## Ta2Mn3Ir (R-3m)
r2SCAN results
highest spin moment in any atom-centred sphere: 2.94 Bohr magnetons

## FeAs3O9 (Cc)
r²SCAN+U results
highest spin moment in any atom-centred sphere: 4.06 Bohr magnetons
mean spin-splitting energy over the uppermost 1 eV of the occupied bands: 0.024 eV
avg. spin splitting (CBM to CBM + 1 eV): 0.021 eV
min E(other magnetic orders) − min E(altermagnetic orders): 0.3 meV per magnetic atom

## MnZr₄S₈ (R3̄m)
r2SCAN results
highest spin moment in any atom-centred sphere: 4.27 Bohr magnetons

## Rb₂PaUSe₄ (P2/m)
r²SCAN+rVV10 results
highest spin moment in any atom-centred sphere: 2.65 Bohr magnetons

## ZnAlCrS₄ (Imma)
r2SCAN results
highest spin moment in any atom-centred sphere: 2.75 Bohr magnetons
min E(other magnetic orders) − min E(altermagnetic orders): -25 meV per magnetic atom

## Ag₃(CO₃)₂ (P1̄)
r²SCAN+rVV10 results
highest spin moment in any atom-centred sphere: 0.30 Bohr magnetons

## MgMn₂B₆ (Immm)
r2SCAN results
highest spin moment in any atom-centred sphere: 1.92 Bohr magnetons

## CoTa₂S₆ (C2/m)
r²SCAN+rVV10 results
highest spin moment in any atom-centred sphere: 1.01 Bohr magnetons

## Mn₃PSe₈ (R3̄m)
r²SCAN+rVV10 results
highest spin moment in any atom-centred sphere: 3.08 Bohr magnetons

## Mo2Mn3Si (R-3m)
r2SCAN results
highest spin moment in any atom-centred sphere: 2.58 Bohr magnetons

## Ca₂AgF₆ (P4₂/mnm)
r2SCAN results
highest spin moment in any atom-centred sphere: 0.60 Bohr magnetons
min E(other magnetic orders) − min E(altermagnetic orders): -3.1 meV per magnetic atom

## CoInNbS₃ (P2₁/m)
r2SCAN results
highest spin moment in any atom-centred sphere: 1.48 Bohr magnetons

## Zn2Co3O8 (P63mc)
r²SCAN+U results
highest spin moment in any atom-centred sphere: 0.82 Bohr magnetons
min E(other magnetic orders) − min E(altermagnetic orders): -2.1 meV per magnetic atom

## V₂Pd₈Au (C2/m)
r2SCAN results
highest spin moment in any atom-centred sphere: 1.52 Bohr magnetons

## LaCrTeO6 (P-31c)
r²SCAN+U results
highest spin moment in any atom-centred sphere: 2.43 Bohr magnetons

## CsMn(CO₃)₂ (P1̄)
r²SCAN+U results
highest spin moment in any atom-centred sphere: 3.42 Bohr magnetons